ScAuP2 in No. 129 by r2SCAN → principal EFG component V_zz at the Sc site 1.77 ×10²¹ V/m², Sc-site field-gradient asymmetry parameter 0.00, Sc NQCC (absolute value) 9.41 MHz, highest Sc NQR frequency 2.02 MHz
HfAuB in No. 63 by r2SCAN → ρ × λ (worst axis) 69.2 ×10⁻¹⁶ Ω m²
VAs in No. 109 by optB86b-vdW → average volume per atom 15.0 Å^3/atom
ZrNbMn4 in No. 12 by r2SCAN → elastic shear modulus 89.6 GPa, Young's modulus E 203 GPa, Poisson's coefficient ν 0.13, theoretical density 7.16 g/cc, B 92.4 GPa, universal anisotropy 0.06